| Formula | Space group | Functional | Result |
|---|---|---|---|
| eta-carbide-type Ti₄Cu₂O | - | r2SCAN meta-GGA | rms displacement along one axis at 298 K (Ti) 0.066 Å; rms displacement along one axis at 298 K (Cu) 0.074 Å; rms displacement along one axis at 298 K (O) 0.067 Å |
| CoSbS | P2₁3 | r2SCAN meta-GGA | rms displacement along one axis at 298 K (Co) 0.060 Å; rms displacement along one axis at 298 K (Sb) 0.062 Å; rms displacement along one axis at 298 K (S) 0.066 Å |
| Mn2ScInO6 | R3 | r²SCAN+U | rms displacement along one axis at 298 K (Mn) 0.064 Å; rms displacement along one axis at 298 K (Sc) 0.066 Å; rms displacement along one axis at 298 K (In) 0.065 Å; rms displacement along one axis at 298 K (O) 0.075 Å |
| Sr6(BP4O16)(PO4) | I-4c2 | r2SCAN meta-GGA | rms displacement along one axis at 298 K (Sr) 0.095 Å; rms displacement along one axis at 298 K (B) 0.080 Å; rms displacement along one axis at 298 K (P) 0.081 Å; rms displacement along one axis at 298 K (O) 0.114 Å |
| ordered Ba₀.₈Ca₀.₂Se | R3̄m | r²SCAN+rVV10 | rms displacement along one axis at 298 K (Ba) 0.099 Å; rms displacement along one axis at 298 K (Ca) 0.108 Å; rms displacement along one axis at 298 K (Se) 0.102 Å |
| ordered Sb₂Se₀.₇₅S₂.₂₅ | P1̄ | r²SCAN+rVV10 | rms displacement along one axis at 298 K (Sb) 0.129 Å; rms displacement along one axis at 298 K (Se) 0.114 Å; rms displacement along one axis at 298 K (S) 0.119 Å |
| hexagonal BaCl₂ | - | r²SCAN+rVV10 | rms displacement along one axis at 298 K (Ba) 0.118 Å; rms displacement along one axis at 298 K (Cl) 0.131 Å |
| SrCaCdP₂ | Cmc2₁ | r²SCAN+rVV10 | rms displacement along one axis at 298 K (Sr) 0.108 Å; rms displacement along one axis at 298 K (Ca) 0.096 Å; rms displacement along one axis at 298 K (Cd) 0.098 Å; rms displacement along one axis at 298 K (P) 0.094 Å |